Task: estimate the r2SCAN meta-GGA result for Ni8Ru in I4/mmm.
Answer: energy above the convex hull 35 meV/atom, crystal binding energy relative to isolated atoms 4.80 eV atom⁻¹, electronic DOS g(EF) 0.78 per eV per atom, bare Sommerfeld coefficient 16.47 mJ/(mol K²) and density 9.58 g/cm3

Task: estimate the r2SCAN meta-GGA result for Ca2PdAl3 in #194.
Answer: energy above the convex hull 0.0 meV/atom, crystal binding energy relative to isolated atoms 3.77 eV atom⁻¹, electronic DOS g(EF) 0.36 per eV per atom, bare Sommerfeld coefficient 5.10 mJ/(mol K²) and density 3.69 g/cm3

Task: estimate the r2SCAN meta-GGA result for VMoRhIr in #47.
Answer: energy above the convex hull 43 meV/atom, crystal binding energy relative to isolated atoms 6.07 eV atom⁻¹, electronic DOS g(EF) 0.79 per eV per atom, bare Sommerfeld coefficient 7.44 mJ/(mol K²), density 13.03 g/cm3 and energy of formation including the spin-orbit interaction -0.358 eV atom⁻¹

Task: estimate the r2SCAN meta-GGA result for tetragonal TiBe12.
Answer: energy above the convex hull 0.0 meV/atom, crystal binding energy relative to isolated atoms 4.02 eV atom⁻¹, electronic DOS g(EF) 0.22 per eV per atom, bare Sommerfeld coefficient 6.6 mJ/(mol K²) and density 2.33 g/cm3
Experiment gives it a density of 2.28 g/cm³ (ceramic).

Task: estimate the r2SCAN meta-GGA result for La3Al2Ge4 in #12.
Answer: energy above the convex hull 72 meV/atom, crystal binding energy relative to isolated atoms 4.55 eV atom⁻¹, electronic DOS g(EF) 0.45 per eV per atom, bare Sommerfeld coefficient 9.54 mJ/(mol K²) and density 6.02 g/cm3

Task: estimate the r2SCAN meta-GGA result for YbMg2Cu9 in #194.
Answer: energy above the convex hull 0.0 meV/atom, crystal binding energy relative to isolated atoms 3.53 eV atom⁻¹, electronic DOS g(EF) 0.42 per eV per atom, bare Sommerfeld coefficient 11.8 mJ/(mol K²), density 7.73 g/cm3 and energy of formation including the spin-orbit interaction -0.160 eV atom⁻¹

Q: What does r2SCAN meta-GGA give for Rh2AgSn2 in P4/mbm?
A: The energy above the convex hull is 67 meV/atom, the crystal binding energy relative to isolated atoms is 4.38 eV atom⁻¹, the electronic DOS g(EF) is 0.32 per eV per atom, the bare Sommerfeld coefficient is 3.80 mJ/(mol K²), the density is 10.37 g/cm3 and the energy of formation including the spin-orbit interaction is -0.318 eV atom⁻¹.

Q: What does r2SCAN meta-GGA give for Nb12IrAu3 in #47?
A: The energy above the convex hull is 5 meV/atom, the crystal binding energy relative to isolated atoms is 6.13 eV atom⁻¹, the electronic DOS g(EF) is 1.24 per eV per atom, the bare Sommerfeld coefficient is 46.9 mJ/(mol K²), the density is 11.21 g/cm3 and the energy of formation including the spin-orbit interaction is -0.246 eV atom⁻¹.

Q: What does r2SCAN meta-GGA give for La3Pt2Cu4 in C2/m?
A: The energy above the convex hull is 37 meV/atom, the crystal binding energy relative to isolated atoms is 4.92 eV atom⁻¹, the electronic DOS g(EF) is 0.69 per eV per atom, the bare Sommerfeld coefficient is 14.58 mJ/(mol K²), the density is 9.22 g/cm3 and the energy of formation including the spin-orbit interaction is -0.599 eV atom⁻¹.

Q: What does r2SCAN meta-GGA give for Y3Mg7Ru in #194?
A: The energy above the convex hull is 0.0 meV/atom, the crystal binding energy relative to isolated atoms is 2.95 eV atom⁻¹, the electronic DOS g(EF) is 0.55 per eV per atom, the bare Sommerfeld coefficient is 14.2 mJ/(mol K²) and the density is 3.27 g/cm3.

Task: estimate the r2SCAN meta-GGA result for V2NiRh5 in #139.
Answer: energy above the convex hull 26 meV/atom, crystal binding energy relative to isolated atoms 5.51 eV atom⁻¹, electronic DOS g(EF) 0.59 per eV per atom, bare Sommerfeld coefficient 11.12 mJ/(mol K²) and density 10.7 g/cm3

Q: What does r2SCAN meta-GGA give for Pd5Bi2Sb2 in #12?
A: The energy above the convex hull is 134 meV/atom, the crystal binding energy relative to isolated atoms is 3.60 eV atom⁻¹, the electronic DOS g(EF) is 0.43 per eV per atom, the bare Sommerfeld coefficient is 9.18 mJ/(mol K²), the density is 11.08 g/cm3 and the energy of formation including the spin-orbit interaction is -0.213 eV atom⁻¹.